DFT results

1. Cmm2 V2MoO8(010) on F-43m GaAs(110): r2SCAN+rVV10 shortest interatomic distance across the interface 1.82 Å
2. cubic KCl(100) covered by cubic Sc3InN(100), fit 2: r2SCAN+rVV10 shortest interatomic distance across the interface 2.96 Å, dipole potential step across the interface 1.83 eV
3. P63/mcm Ti5Si3(10-10) on Pca21 HfO2(110): r2SCAN+rVV10 shortest interatomic distance across the interface 2.09 Å, dipole potential step across the interface 1.75 eV
4. Fm-3m Ag(111) on Pnma LaBO3(100), fit 2: r2SCAN+rVV10 shortest interatomic distance across the interface 2.50 Å, dipole potential step across the interface 1.03 eV
5. Fm-3m Rh(100) on Cmce Bi2TeO6(010): r2SCAN+rVV10 shortest interatomic distance across the interface 2.02 Å, dipole potential step across the interface -0.239 eV
6. trigonal CaMg2Sb2(0001) covered by hexagonal TaSi2(0001): r2SCAN+rVV10 shortest interatomic distance across the interface 2.57 Å, dipole potential step across the interface 0.86 eV
7. Pm-3m LaPd3(100) on Fm-3m CaO(100): r2SCAN+rVV10 shortest interatomic distance across the interface 2.26 Å, dipole potential step across the interface 2.15 eV
8. Pm-3m TiRu(111) on Pnma Sb2S3(100): r2SCAN+rVV10 shortest interatomic distance across the interface 2.30 Å, dipole potential step across the interface -0.713 eV
9. I-42d SiO2(101) on P41212 TeO2(101): r2SCAN+rVV10 shortest interatomic distance across the interface 1.64 Å
10. cubic HfPdSn(110) covered by cubic PdCu3(110): r2SCAN+rVV10 shortest interatomic distance across the interface 2.56 Å, dipole potential step across the interface 0.02 eV
11. tetragonal HfO2(001) covered by bcc Mo(100): r2SCAN+rVV10 shortest interatomic distance across the interface 2.04 Å, dipole potential step across the interface -0.644 eV
12. Pu2C3-type Y2C3(110) covered by tetragonal TaP(001): r2SCAN+rVV10 shortest interatomic distance across the interface 2.00 Å
13. tetragonal ZnGa2Se4(100) covered by fcc Ac(100): r2SCAN+rVV10 shortest interatomic distance across the interface 2.98 Å, dipole potential step across the interface -2.13 eV
14. orthorhombic Au2O3(010) covered by cubic LaRu2(110): r2SCAN+rVV10 shortest interatomic distance across the interface 1.97 Å, dipole potential step across the interface -3.29 eV
15. fluorite CaF2(111) covered by fcc Ag(111): r2SCAN+rVV10 shortest interatomic distance across the interface 2.69 Å, dipole potential step across the interface 0.68 eV
16. orthorhombic KAuO2(010) covered by cubic VN(100): r2SCAN+rVV10 shortest interatomic distance across the interface 2.76 Å, dipole potential step across the interface 0.81 eV
17. trigonal GeO2(10-10) covered by cubic ScAl3(111): r2SCAN+rVV10 shortest interatomic distance across the interface 1.97 Å
18. ilmenite-type CaSnO3(0001) covered by fcc Pt(111): r2SCAN+rVV10 shortest interatomic distance across the interface 2.76 Å, dipole potential step across the interface 2.58 eV
19. cubic PbS(110) covered by tetragonal Fe2B(101): r2SCAN+rVV10 shortest interatomic distance across the interface 1.98 Å, dipole potential step across the interface 0.275 eV
20. cubic GaP(110) covered by bcc Ra(110): r2SCAN+rVV10 shortest interatomic distance across the interface 3.26 Å, dipole potential step across the interface -2.04 eV
21. I41/amd Sn(100) on C2/c Ta2O5(100): r2SCAN+rVV10 shortest interatomic distance across the interface 2.74 Å, dipole potential step across the interface -0.38 eV
22. β-Zr2N2S(0001) covered by orthorhombic NiSi(111): r2SCAN+rVV10 shortest interatomic distance across the interface 1.83 Å, dipole potential step across the interface 0.26 eV
23. C2/m CoGe(001) on Pnnm PtGe2(010): r2SCAN+rVV10 shortest interatomic distance across the interface 2.22 Å
24. C2/c Li3TaO4(001) on Fd-3m MgAl2O4(100): r2SCAN+rVV10 shortest interatomic distance across the interface 1.79 Å
25. trigonal Sm2O2S(0001) covered by α2-Ti3Al(0001): r2SCAN+rVV10 shortest interatomic distance across the interface 1.95 Å, dipole potential step across the interface 1.63 eV
26. cubic LaN(100) covered by trigonal Ti3O(0001): r2SCAN+rVV10 shortest interatomic distance across the interface 1.92 Å, dipole potential step across the interface 2.47 eV
27. P-6m2 WN(10-12) on P-3m1 CaMg2Sb2(0001): r2SCAN+rVV10 shortest interatomic distance across the interface 2.06 Å, dipole potential step across the interface 1.58 eV
28. cuprite Cu2O(110) covered by cubic ThN(110): r2SCAN+rVV10 shortest interatomic distance across the interface 1.96 Å
29. Cmcm YGe(001) on R3c BaB2O4(11-20): r2SCAN+rVV10 shortest interatomic distance across the interface 2.22 Å, dipole potential step across the interface 1.73 eV
30. I41md NbP(001) on I4/m Nb4N5(001): r2SCAN+rVV10 shortest interatomic distance across the interface 2.24 Å
31. trigonal La2O2S(01-11) covered by hexagonal Co(10-10): r2SCAN+rVV10 shortest interatomic distance across the interface 1.93 Å, dipole potential step across the interface 1.96 eV
32. C2/m Ta2Te3(20-1) on P42/mnm MgH2(101): r2SCAN+rVV10 shortest interatomic distance across the interface 2.80 Å, dipole potential step across the interface -0.19 eV